Calculated properties

Task: estimate the GGA-PBEsol result for NiPtSi$_2$ (space group Pmn2$_1$, #31).
Answer: cell volume V (8 atoms) 108.4 Å³

Q: What does GGA-PBEsol give for La$_2$MgMnO$_6$ (space group R$\bar{3}$, #148)?
A: The cell volume V (hexagonal axes, Z = 3) is 343.4 Å³.

Task: estimate the AM05 result for BiCa$_2$LaO$_6$ (space group C2/m, #12).
Answer: cell volume V 302.2 Å³ and number of atoms in the cell 20

Task: estimate the GGA-PBEsol result for Li2HgGeS3Se (space group Cc).
Answer: cell volume V (Z = 4) 710.3 Å³

Task: estimate the r2SCAN meta-GGA result for Co$_3$FeSn$_2$Ti$_2$ (space group Pn$\bar{3}$m, #224).
Answer: cell volume V (Z = 2) 223.2 Å³

Task: estimate the EAM (force field) result for AlCo$_2$Cu$_2$Ta (space group Imm2, #44).
Answer: cell volume V 159.9 Å³ and number of atoms in the cell 12

Task: estimate the GGA-PBEsol result for CoGeH$_2$Tb (space group P6$_3$/mmc, #194).
Answer: cell volume V (Z = 2) 113.2 Å³

Task: estimate the GGA-PBE result for NbO$_6$Sr$_2$Zr (space group P4/mmm, #123).
Answer: cell volume V (10 atoms) 139.7 Å³ and volume per atom 13.97 Å³

Q: What does SevenNet-l3i5+D3(BJ) (machine-learned potential) give for stishovite (O$_2$Si)?
A: The cell volume V (6 atoms) is 47.42 Å³.

Q: What does GGA-PBEsol give for B$_2$CTi$_2$ (space group P6$_3$/mmc, #194)?
A: The cell volume V (Z = 2) is 90.00 Å³.

Task: estimate the GGA-PBE result for AlInS$_3$ (space group C2/m, #12).
Answer: cell volume V 427.4 Å³ and number of atoms in the cell 20

Task: estimate the PET-OMat-S (machine-learned potential) result for CaGa$_5$Sc$_4$ (space group P4/mmm, #123).
Answer: cell volume V (10 atoms) 199.7 Å³ and volume per atom 19.97 Å³

Q: What does r2SCAN meta-GGA give for Ag$_2$HfHgLi$_2$ (space group Cm, #8)?
A: The cell volume V is 216.3 Å³ and the number of atoms in the cell is 12.

Q: What does r2SCAN meta-GGA give for Br$_2$ClO$_6$Sc (space group C2, #5)?
A: The cell volume V (Z = 2) is 360.0 Å³ and the volume per atom is 18.00 Å³.

Q: What does GGA-PBEsol give for AgAu$_2$SrZn$_2$ (space group P$\bar{3}$m1, #164)?
A: The cell volume V (Z = 1) is 120.2 Å³.

Task: estimate the GGA-PBEsol result for Sr2Sb2O7 (space group Cmc21).
Answer: cell volume V 617.8 Å³, number of atoms in the cell 44 and volume per atom 14.04 Å³